Simulation summary

Crystal; Space group; System; Functional; Remark; Result; expt.
Zn4AuIrLa2; Amm2, #38; -; r2SCAN; -; "mean La Bader volume 21.8 Å³; mean Ir Bader volume 24.8 Å³; mean Au Bader volume 24.5 Å³; mean Zn Bader volume 17.0 Å³"; -
PuMgBr4; P2/m, #10; -; r²SCAN+rVV10 shifted to the HSE06 gap; -; "refractive index along the b axis at 589 nm 1.00; refractive index at 589 nm for light polarized almost perpendicular to the bc plane 1.97; refractive index n for 589 nm light polarised at 9° to the c axis 2.07"; -
V2WCr3; Cmmm; -; r2SCAN; -; bulk modulus B_0 169 GPa; -
AgPt8Y3; R3m, #160; -; r2SCAN; -; "elastic stiffness constant C11 283 GPa; elastic stiffness constant C12 133 GPa; elastic stiffness constant C13 113 GPa; elastic stiffness constant C33 283 GPa; elastic stiffness constant C44 61.6 GPa; elastic stiffness constant C14 -13.9 GPa"; -
C7H13FeNO9; P-1, #2; -; r²SCAN+U+rVV10; -; "elastic stiffness constant C45 4.7 GPa; elastic stiffness constant C46 9.4 GPa; elastic stiffness constant C56 1.5 GPa"; -
Ga2Na8O7; P21/c, #14; oxygen self-interstitial (O_{i}); r²SCAN with HSE06 band edges; -; "number of unpaired electrons per defect of charge +1 1; number of unpaired electrons per defect of charge 0 0.00; number of unpaired electrons per defect of charge -1 1; number of unpaired electrons per defect of charge -2 0.00"; -
BaCuIn2Sn; I4mm; -; r2SCAN; -; DOS at E_F 0.35 per eV per atom; -
MgNiP4O12; C2/c; -; r²SCAN+U; -; "modulus of rigidity 46.6 GPa; Young's modulus E 115 GPa; Poisson's ratio 0.23; density 3.16 g/cm³; modulus of hydrostatic compression 68.7 GPa; universal elastic anisotropy index 0.53"; -
ThTl4Te4; C2/m, #12; -; r2SCAN; -; theoretical band gap 1.58 eV; -
CuLa4LiO8; Cmmm, #65; -; r2SCAN; -; "b-axis hole mass m_h,b 0.89 m_0; hole mass along the a-axis 7.0 m_0; hole effective mass along c 8.1 m_0"; -
chlorspodiosite (Ca2PO4Cl); -; 600 K; r2SCAN; -; "percentage ratio of third-order to harmonic forces under classical thermal sampling 20; 100 × τ_4ph⁻¹/τ_total⁻¹ for heat-carrying modes 20; off-diagonal contribution to lattice thermal conductivity in percent 37"; -
Zr3MnSe6; R-3, #148; -; r2SCAN; metallic, and in good metals electrons carry most of the heat; "Pugh's ratio B/G 1.47; longitudinal elastic wave velocity (v_l) 4.18 km/s; transverse speed of sound 2.50 km/s; average speed of sound 2.76 km/s; Debye characteristic temperature 288 K; amorphous limit of the lattice thermal conductivity 0.62 W/(m·K)"; -
GaNi4Ge3; P21/m, #11; -; r2SCAN; -; bulk modulus B_0 149 GPa; -
Al3Ir2Sr; Cmcm, #63; -; r2SCAN; -; "elastic stiffness constant C44 75.2 GPa; elastic stiffness constant C55 48.5 GPa; elastic stiffness constant C66 39.7 GPa"; -
Ni2B on AlGaN2(000-1); -; -; r2SCAN; -; interfacial energy 2.47 J m⁻²; -
C2H5N3O3; Cc, #9; at p = 3 GPa; HISS; doubtful; harmonic mean of the directional hole effective masses 3.365 m_0; -
VInO4-III; -; -; r²SCAN+rVV10; -; bulk modulus B_0 88 GPa; bulk modulus 69 GPa (CrVO4-type)
Cd2MgS3; Cmc21, #36; -; r2SCAN; -; energy offset between the first and second valence bands 0.00 eV; -
PaSrBr6; C2/c, #15; -; HSE06; -; theoretical band gap 3.34 eV; -
C14H12BF2NO2; Cc; -; r²SCAN+rVV10; -; "O 2p electron count per atom (filled states) 4.4; oxygen 2p band centre (filled states only, valence band top at zero) -4.77 eV; N 2p electron count per atom (filled states) 3.3; nitrogen 2p band centre (filled states only, valence band top at zero) -6.11 eV; F 2p electron count per atom (filled states) 5.5; fluorine 2p band centre (filled states only, valence band top at zero) -5.22 eV"; -
C2H13B11KNO; C2/m, #12; -; r²SCAN+rVV10; -; formation energy from the elements -0.32 eV atom⁻¹; -
Pd(SO4)2·2H2O; P21/c, #14; -; r²SCAN+rVV10; -; "effective mass of electrons at an angle of 20° to the normal of the ab plane 8.0 m_0; electron effective mass along [010] 15 m_0; effective mass m_n* for electrons 20° away from the a axis 31 m_0"; -
SnTiCa2O6; Fm-3m, #225; -; HSE06; -; volume 12.1 Å³/atom; -
CoSrGe2; Cmcm, #63; -; r2SCAN; -; DOS at E_F 0.51 per eV per atom; -
TaNi7Pt4; P-1; -; r2SCAN; -; volume 12.8 Å³/atom; -
CoKO2; P4/nmm, #129; -; r²SCAN+U and HSE06; -; "wavenumber ν̃ of the most intense IR line 414 cm^-1; intensity of the strongest IR band 1037 km/mol; sum of infrared (IR) band intensities 1767 km/mol; highest polar longitudinal optical phonon frequency 792 cm^-1"; -
BaInN; C2/m; -; r²SCAN+rVV10; -; net spin moment 0.00 μ_B/atom; -
YB3O6; Ibam, #72; -; r2SCAN; -; "elastic stiffness constant C11 217 GPa; elastic stiffness constant C12 75.1 GPa; elastic stiffness constant C13 72.0 GPa; elastic stiffness constant C22 282 GPa; elastic stiffness constant C23 151 GPa; elastic stiffness constant C33 353 GPa"; -
ordered Ga0.2Al0.8P; Imm2, #44; phosphorus-on-aluminum antisite defect (PAl), Wyckoff 4d, x = 0, y = 0.4, z = 0, most favourable chemical potentials for this defect; r²SCAN with HSE06 band edges; -; "defect formation energy ΔH_D,q (q = +2, E_F = E_V) -0.80 eV; defect formation energy ΔH_D,q (q = +1, E_F = E_V) 0.47 eV; defect formation energy ΔH_D,q (q = 0, E_F = E_V) 2.03 eV; defect formation energy ΔH_D,q (q = -1, E_F = E_V) 4.26 eV; defect formation energy ΔH_D,q (q = -2, E_F = E_V) 7.04 eV"; -
Ca2NH; Fd-3m, #227; hole transport; HSE06 + spin-orbit coupling; -; "S (900 K, doping 1e+18 cm⁻³) 885 μV K⁻¹; S (900 K, doping 1e+19 cm⁻³) 686 μV K⁻¹; S (900 K, doping 1e+20 cm⁻³) 488 μV K⁻¹; S (900 K, doping 1e+21 cm⁻³) 292 μV K⁻¹"; -
L10 PtZn; -; -; LDA; without LO-TO splitting; highest optical phonon frequency at Γ 224 cm^-1; -
C26H24CoN10O4S4; P-1; -; r²SCAN+rVV10; -; "average QTAIM charge of Co 1.45 e; average QTAIM charge of C 0.27 e; average QTAIM charge of O -1.24 e; average QTAIM charge of N -1.09 e; average QTAIM charge of H 0.27 e; average QTAIM charge of S 0.23 e"; -